DFT results

Calculations on Cu2Au12Zn5 intermetallic in C2/m with r²SCAN yield a Cu 3d partial density of states at the Fermi level per eV per Cu atom of 0.15, an Au 5d partial density of states at the Fermi level per eV per Au atom of 0.076 and a Zn 3d partial density of states at the Fermi level per eV per Zn atom of 0.005.

Calculations on Ca2CN2BrI in Cm with PBEsol (remark: doubtful: two programs disagree under PBEsol) yield an electron band mass of 0.79 m_e.

With HSE06 + spin-orbit coupling, we obtain for p-type carriers in ZnIn2TeS3 in P1 a maximum S²σ/τ at room temperature of 8.8 ×10¹⁰ W/(m K² s), a maximum S²σ/τ at 600 K of 26 ×10¹⁰ W/(m K² s) and a maximum S²σ/τ at 900 K of 41 ×10¹⁰ W/(m K² s).

Calculations on ZnSn2O2(PO4)2 in Fdd2 with r²SCAN yield an n-type DOS effective mass of 0.43 m_e, a N_c at room temperature of 7e+18 per cm³, an energy distance from the lowest conduction band to the next of 1.73 eV, a m_h* of 13 m_e, a hole DOS mass m_dh of 15 m_e and a VB effective density of states at room temperature of 1.5e+21 per cm³.

Calculations on Mg4Pt2Au3 in C2/m with r²SCAN yield an average Bader charge of Mg of 1.62 e, an average Bader charge of Pt of -1.53 e and an average Bader charge of Au of -1.14 e.

With r2SCAN+rVV10, we obtain for Ba2Te2Se5 in Imma a Se 4p-band center vs. E_F (occupied states) of -2.54 eV.

With SCAN+rVV10, we obtain for W2CrMn intermetallic in Fm-3m a formation energy from the elements of 0.17 eV atom⁻¹.

With r2SCAN+rVV10, we obtain for KCa2PuBr8 (potassium calcium plutonium bromide) in P2/m an energy separation to the next valence band of the same spin of 0.04 eV and an energy offset to the valence-band maximum of the other spin channel of 1.18 eV.